r²SCAN gives CaNb2Ru3 (space group P4/mmm) an intraband plasma frequency Ω_p of 2.4 eV, a root-mean-square Fermi velocity of 0.34 ×10⁶ m/s, an electron–phonon coupling-weighted log-average phonon energy ħω_log of 18 meV, an Allen–Dynes root-mean-square phonon frequency ω_2 of 21 meV, an electron-phonon coupling constant λ times mean square phonon energy of 97 meV² and a phonon energy ħω where cumulative λ(ω) reaches λ/2 of 19 meV.

r²SCAN predicts that the zirconium vanadium phosphide ZrVP (space group Pnma) has an intraband plasma frequency Ω_p of 2.7 eV, a root-mean-square Fermi velocity of 0.32 ×10⁶ m/s, a N_↑(E_F) + N_↓(E_F) of 0.43 per eV per atom, an electron-phonon coupling strength of 0.32, an electron-phonon coupling parameter for transport of 0.30 and a phonon energy at which the cumulative transport electron-phonon coupling reaches half its total of 27 meV.

r²SCAN predicts that La3Al intermetallic (space group Pm-3m) has an intraband plasma frequency Ω_p of 4.2 eV, a root-mean-square Fermi velocity of 0.35 ×10⁶ m/s, an electron–phonon coupling-weighted log-average phonon energy ħω_log of 6.3 meV, an Allen–Dynes root-mean-square phonon frequency ω_2 of 7.8 meV, an electron-phonon coupling constant λ times mean square phonon energy of 180 meV² and a phonon energy ħω where cumulative λ(ω) reaches λ/2 of 6.0 meV.

r²SCAN gives the calcium cobalt aluminum germanide Ca2CoAl4Ge2 (space group I4/mmm) an intraband plasma frequency Ω_p of 3.0 eV, a root-mean-square Fermi velocity of 0.52 ×10⁶ m/s, an electron–phonon coupling-weighted log-average phonon energy ħω_log of 24 meV, an Allen–Dynes root-mean-square phonon frequency ω_2 of 29 meV, an electron-phonon coupling constant λ times mean square phonon energy of 220 meV² and a phonon energy ħω where cumulative λ(ω) reaches λ/2 of 26 meV.